Computed values

Rb2AgAs3Se6 in P21/c, Sn on As's site, site 4e at 0.34 0.54 0.37, in the growth that favours it most / r²SCAN+rVV10 with HSE06 band edges / formation energy with Fermi level at valence band top (charge +1) 0.54 eV / formation energy with Fermi level at valence band top (charge 0) 0.83 eV / formation energy with Fermi level at valence band top (charge -1) 1.58 eV
LaAuOTe in Cmme / r²SCAN shifted to the HSE06 gap / calculated onset above band gap 1.02 eV / onset of direct absorption at 10 per μm 2.68 eV / direct absorption at 589 nm 0.58 per μm / efficiency of an ideal solar cell 0.5 μm thick by direct absorption 10.3 %
CsLa₂Te₂F₃ in No. 166 / r²SCAN / magnetic moment 0.00 μB/atom
zircon-type ScVO₄ in No. 141, interstitial H (Hᵢ) / DD-RSH-CAM (remark: further charges may be stable) / emission width at 300 K (hole capture at charge 0) 0.85 eV
Ni₁₂Pt₂Si₇ in No. 174 / r²SCAN / mean Bader basin volume (Ni) 10.8 Å³ / mean Bader basin volume (Pt) 17.1 Å³ / mean Bader basin volume (Si) 10.3 Å³
Pd₅In₂Al in No. 55 / r²SCAN / plasma frequency 4.02 eV / rms Fermi velocity 5.39 ×10⁵ m/s / resistivity times mean free path 17.6 ×10⁻¹⁶ Ω m² / lowest plasma frequency 3.70 eV / highest plasma frequency 4.23 eV / resistivity times mean free path along best axis 15.4 ×10⁻¹⁶ Ω m²
AgCNS in Pnnm, -1.5% biaxial strain in the (001) plane / HSE06 / longest distance from C to its first shell of neighbours 1.158 Å / strain normal to the (001) plane 1.097 %
LaGdZn₂As₂O₂ in No. 99 / r²SCAN / mean Bader basin volume (La) 19.5 Å³ / mean Bader basin volume (Gd) 16.3 Å³ / mean Bader basin volume (Zn) 14.1 Å³ / mean Bader basin volume (As) 28.2 Å³ / mean Bader basin volume (O) 13.1 Å³